Simulation summary

r2SCAN meta-GGA gives Ta2NbC3 in Immm a permittivity at 633 nm (ε1) of -6.9 and a permittivity at 633 nm (ε2) of 9.2.

r2SCAN meta-GGA predicts that tetragonal Au5 Ca4 In1 in P4/mmm, no. 123 has a permittivity at 633 nm (ε1) of -8.6 and a permittivity at 633 nm (ε2) of 9.5.

r2SCAN meta-GGA predicts that YRhCuSi2 in I-4m2 has a permittivity at 633 nm (ε1) of -4.5 and a permittivity at 633 nm (ε2) of 10.

r2SCAN meta-GGA gives tetragonal Cu2 Hf1 In2 Pd2 Ti1 in P-4m2, no. 115 a permittivity at 633 nm (ε1) of 2.3 and a permittivity at 633 nm (ε2) of 14.